Simulation summary

C12H4F4Cl2Se2 (P-1, triclinic) was studied in r²SCAN+D3(BJ) (remark: doubtful), where its hole eff. mass (directional harmonic avg.) equals 1.025 m_0. Within PBEsol, CsRhS2 (R-3m, rhombohedral) is found to have a θ_D from the mean sound velocity of 312.3 K. Within r²SCAN+U, K14Fe4O13 (P2_1/c, monoclinic) is found to have an elastic stiffness C11 of 79.4 GPa, an elastic stiffness C12 of 31.1 GPa, an elastic stiffness C13 of 26.1 GPa, an elastic stiffness C22 of 82.5 GPa, an elastic stiffness C23 of 28.2 GPa and an elastic stiffness C33 of 77.3 GPa. Within r²SCAN+rVV10, Ca7Bi3N2 (I4/mmm, tetragonal) is found to have a modulus of rigidity of 31.6 GPa, a Young's modulus of elasticity of 78.9 GPa, a Poisson coefficient of 0.25, a calculated density of 5.14 g/cc, a bulk modulus B of 52.8 GPa and a universal anisotropy index A^U of 0.43. Y4Cu7O16 (P-1) was studied in r²SCAN, where its modulus of rigidity equals 63.1 GPa, its Young's modulus of elasticity equals 166 GPa, its Poisson coefficient equals 0.32, its calculated density equals 5.85 g/cc, its bulk modulus B equals 147 GPa and its universal anisotropy index A^U equals 1.0. Within AMSET without the carriers' screening of phonons (r²SCAN's bands fitted to HSE06's, with spin-orbit coupling), Cu2CdSiS4 (Pmn2_1, orthorhombic) is found to have a relative contribution of polar optical phonons to hole scattering in the pure crystal at 600 K of 96 %, a best-to-worst-axis S²σ ratio at 600 K from AMSET, at the hole concentration that maximises the best-axis S²σ of 2.8, a p-type PF_max (AMSET, best axis, 600 K) of 16.2 μW/(cm K²), a p-type conductivity at p = 10¹⁹ cm⁻³ and 600 K (AMSET) of 9 S/cm and an AMSET-calculated mobility at 600 K for a hole concentration of 10¹⁹ cm⁻³ of 6 cm²/(V s). MnPtS2 (R-3m) was studied in PBEsol, where its formation energy from the elements equals -0.47 eV per atom. Within r²SCAN, RhAg2Ga8 (C2/m, monoclinic) is found to have an average Bader volume of Rh of 19.5 Å3, an average Bader volume of Ag of 19.6 Å3 and an average Bader volume of Ga of 16.8 Å3. LaMg10Pd2 (Fmmm) was studied in r²SCAN, where its interband imaginary permittivity ε″ at 0.5 eV equals 123, its interband imaginary permittivity ε″ at 0.75 eV equals 68, its interband imaginary permittivity ε″ at 1 eV equals 43, its interband imaginary permittivity ε″ at 1.25 eV equals 29, its interband imaginary permittivity ε″ at 1.5 eV equals 21 and its interband imaginary permittivity ε″ at 2 eV equals 15. A neutral barium vacancy (V_Ba) in brownmillerite Ba2In2O5 (Ba-rich) was studied in r²SCAN, where its defect formation energy without geometry optimisation equals 9.66 eV. Hf3Cu4Zn2 (C2/m) was studied in r²SCAN, where its formation energy from the elements equals -0.17 eV per atom. Within r²SCAN, NbAl2 (Cmcm) is found to have an average interband contribution to Im(ε) in the 800–2500 nm range of 25. AgSn2Sb3 (Cc) was studied in r²SCAN+rVV10, where its bulk modulus B_0 equals 47 GPa. Within r²SCAN+rVV10, the (10-14) ordered Sn0.75Ge0.25Te surface (R3m, rhombohedral) is found to have a surface energy σ of 0.39 J/m². CuNi2Fe3(PO4)6 (R3, rhombohedral) was studied in HSE06, where its maximum absolute site-projected moment within Fe spheres equals 3.95 Bohr magnetons, its maximum absolute site-projected moment within Ni spheres equals 1.75 Bohr magnetons, its maximum absolute site-projected moment within Cu spheres equals 1.18 Bohr magnetons and its maximum absolute site-projected moment within O spheres equals 0.18 Bohr magnetons. Within HSE06, Mg2YPt2 (I4/mmm, tetragonal) is found to have a V/N of 19.9 Å³ per atom. Ba2Sr3In5Sn (P-6m2, hexagonal) was studied in HSE06, where its density of states N(E) averaged over approximately E_F ± 0.4 eV equals 0.311 states/eV per atom. Within r²SCAN, C15 HfW2 (Fd-3m) is found to have an unscreened Drude plasma energy of 4.62 eV, an energy of the lowest-lying plasmon of 21.62 eV, a solar-weighted absorptance of an optically thick sample of 42 %, a T_lum (film thickness 10 nm) of 13 % and an average interband contribution to Im(ε) in the 800–2500 nm range of 24. Within r²SCAN+rVV10, Sr3CaS4 (P4/mmm) (remark: without LO-TO splitting) is found to have a highest-frequency Γ mode without LO–TO splitting of 286 1/cm. MoFe2Pt3 (P4/mmm, tetragonal) was studied in r²SCAN, where its computed band gap including spin-orbit coupling equals 0.00 eV. Bi6MgO7(PO4)2 (C2, monoclinic) was studied in r²SCAN, where its mean Bader effective charge Q_B of Bi equals 1.98 e, its mean Bader effective charge Q_B of Mg equals 1.77 e, its mean Bader effective charge Q_B of P equals 3.85 e and its mean Bader effective charge Q_B of O equals -1.42 e. Within WC, Ag2ZnSiSSe3 (Cm, monoclinic) is found to have a computed minimum direct energy gap of 0.890 eV. Co2InSnO6 (R3, rhombohedral) was studied in r²SCAN+U, where its valence-band hole effective mass within the ab plane equals 3.7 m_0 and its effective hole mass along the crystallographic c axis equals 3.9 m_0. A magnesium dopant on a lanthanum site (Mg_La) in LaBi3Se6 (P2_1/m, monoclinic) (in the growth regime where the defect forms most readily) was studied in r²SCAN+rVV10 with HSE06 band edges, where its E_f(q = +1, E_F = E_VBM) equals 1.17 eV and its E_f(q = -1, E_F = E_VBM) equals 1.81 eV. ZrPd2Cu (I4/mmm, tetragonal) ((110) in-plane biaxial strain of -3%) was studied in EAM (force field) (remark: doubtful: it relaxed to a cell whose proportions differ from the given one's by over 8%), where its V/N equals 15.6 Å³ per atom. Within r²SCAN + SOC, CaYCuSe2S (Cmcm, orthorhombic) is found to have an intrinsic a-axis conductivity normalised by the relaxation time τ at 600 K of 2.2e-05 ×10¹⁸ per Ω m s, an intrinsic a-axis conductivity normalised by the relaxation time τ at 900 K of 0.0032 ×10¹⁸ per Ω m s, an intrinsic b-axis conductivity per unit relaxation time (σ_b/τ) at T = 600 K of 1.1e-05 ×10¹⁸ per Ω m s, an intrinsic b-axis conductivity per unit relaxation time (σ_b/τ) at T = 900 K of 0.0015 ×10¹⁸ per Ω m s, an undoped conductivity σ along lattice vector c divided by scattering time τ at 600 K of 1e-05 ×10¹⁸ per Ω m s and an undoped conductivity σ along lattice vector c divided by scattering time τ at 900 K of 0.0012 ×10¹⁸ per Ω m s. N-type carriers in LiYGa4 (P-6m2, hexagonal) was studied in r²SCAN + SOC (remark: The undoped crystal's own electrons and holes change the coefficient by 10 μV/K or more up to 10²⁰ per cm³ at 300 K, up to 10²¹ at 600 K and up to 10²¹ at 900 K, and the second set's often at heavier doping and lower temperature too. Those values hang on the overlap, and on giving electrons and holes the same relaxation time. r2SCAN can close a real gap. HSE06 gives these bands no gap), where its Seebeck coefficient (1e+18 cm⁻³ doping, 300 K) equals -14 μV/K, its Seebeck coefficient (1e+19 cm⁻³ doping, 300 K) equals -14 μV/K, its Seebeck coefficient (1e+20 cm⁻³ doping, 300 K) equals -15 μV/K and its Seebeck coefficient (1e+21 cm⁻³ doping, 300 K) equals -32 μV/K. Within optB88-vdW, Y2Ru3Ni (R-3m, rhombohedral) (in the Sc2Ru3Ni lattice) is found to have a density of states N(E) averaged over approximately E_F ± 0.2 eV of 0.638 states/eV per atom. Within r²SCAN and r²SCAN+rVV10, Ba3Sr3As4P2 (P-62m) is found to have a highest linear electro-optical (Pockels) coefficient of 2.18 pm/V, a maximum n³r of 33.8 pm/V and a largest electro-optic n³r normalised to the permittivity along the field of 3.36 pm/V. Within r²SCAN+rVV10, C4H6CuN6Na2O4 (P2/c) is found to have an elastic stiffness C46 of -0.7 GPa. Within r²SCAN, CsPdAlF6 (Pnma, orthorhombic) is found to have an effective hole mass parallel to a of 2.5 m_0. Holes in Ag2HgGeTe2S2 (C2, monoclinic) was studied in r²SCAN + SOC (remark: The undoped crystal's own electrons and holes change the coefficient by 10 μV/K or more up to 10¹⁹ per cm³ at 600 K and up to 10²⁰ at 900 K, and the second set's often at heavier doping and lower temperature too. Those values, of which some even have their sign reversed, hang on the gap, and on giving electrons and holes the same relaxation time. r2SCAN usually makes a gap too narrow. HSE06 gives these bands a gap of 0.75 eV), where its Seebeck coefficient (1e+18 cm⁻³ doping, 600 K) equals 5 μV/K, its Seebeck coefficient (1e+19 cm⁻³ doping, 600 K) equals 417 μV/K, its Seebeck coefficient (1e+20 cm⁻³ doping, 600 K) equals 271 μV/K and its Seebeck coefficient (1e+21 cm⁻³ doping, 600 K) equals 122 μV/K.